Q: What does DFT (r2SCAN) give for V2Cu (space group P21/m)?
A: The logarithmic derivative of the magnetic moment with respect to volume is 4.09 and the incompressibility K is 160 GPa.

Q: What does DFT (r2SCAN) give for Mg₄MnRh₅ (space group P4/mmm)?
A: The logarithmic derivative of the magnetic moment with respect to volume is 0.55 and the incompressibility K is 135 GPa.

Q: What does DFT (r2SCAN) give for Sc₃InGa₂ (space group P4/mmm)?
A: The logarithmic derivative of the magnetic moment with respect to volume is 0.65 and the incompressibility K is 78.5 GPa.

Task: estimate the DFT (r2SCAN) result for La₄YMg₃ (space group P4/mmm).
Answer: logarithmic derivative of the magnetic moment with respect to volume 2.32 and incompressibility K 33.1 GPa

Q: What does DFT (r2SCAN) give for CoMn₃N₄ (space group I4̄2m)?
A: The logarithmic derivative of the magnetic moment with respect to volume is 1.08 and the incompressibility K is 161 GPa.

Task: estimate the DFT (r2SCAN) result for Sr₂MnPt₄Sb₃ (space group P4̄m2).
Answer: logarithmic derivative of the magnetic moment with respect to volume 0.27 and incompressibility K 97.8 GPa

Task: estimate the DFT (r2SCAN) result for TiZnIn (space group P6₃/mmc).
Answer: logarithmic derivative of the magnetic moment with respect to volume 3.09 and incompressibility K 95.0 GPa

Task: estimate the DFT (r2SCAN) result for Nb₂MnNi₃ (space group P6₃/mmc).
Answer: logarithmic derivative of the magnetic moment with respect to volume 1.46 and incompressibility K 196 GPa

Q: What does DFT (r2SCAN) give for ordered Sr₀.₅Ca₀.₅RuO₃ (space group Pmc2₁)?
A: The logarithmic derivative of the magnetic moment with respect to volume is 0.05 and the incompressibility K is 191 GPa.

Task: estimate the r2SCAN+rVV10 result for Nb2Se3S (space group P3m1).
Answer: logarithmic derivative of the magnetic moment with respect to volume 0.73 and incompressibility K 35.1 GPa

Q: What does DFT (r2SCAN) give for CoZr6N4 (space group Cmcm)?
A: The logarithmic derivative of the magnetic moment with respect to volume is 8.30 and the incompressibility K is 200 GPa.

Q: What does DFT (r2SCAN) give for FeIr₅In₄ (space group P4/mmm)?
A: The logarithmic derivative of the magnetic moment with respect to volume is 0.53 and the incompressibility K is 205 GPa.